DFT results

## ZnSnF4 (C2)
rev-vdW-DF2 results
net moment: 0.00 μB per formula unit

## Ba3MgTa2O9 (P-3m1)
PBE results
net moment: 0.00 μB per formula unit

## BaSc4RuIr3 (P4/nmm)
r2SCAN results
net moment: 0.00 μB per formula unit

## MgNi₄S₅ (C222₁)
r²SCAN+rVV10 results
net moment: 0.00 μB per formula unit

## CsMg₃CdBi₃ (Pmm2)
r²SCAN+rVV10 results
net moment: 0.00 μB per formula unit

## Y₂PdGa (P2₁/m)
r2SCAN results
net moment: 0.00 μB per formula unit

## TiCoCu (P4/nmm)
r2SCAN results
remark: another spin order may be lower
net moment: 0.86 μB per formula unit

## CaFe₂HfO₆ (R3)
HSE06 results
remark: not the ground state
net moment: 10.0 μB per formula unit

## MnFe₃Pt₂Pd₂ (Pmmm)
LAK results
remark: another spin order may be lower
net moment: 14.71 μB per formula unit

## PbMn₂I₆ (C2/m)
r²SCAN+rVV10 results
remark: other calculations of this phase find no net moment
net moment: 10.00 μB per formula unit

## LaAlN₂ (P4/nmm)
r²SCAN+rVV10 results
net moment: 0.00 μB per formula unit

## TiTe₂ (Pa3̄)
r2SCAN results
remark: another spin order may be lower
net moment: 1.99 μB per formula unit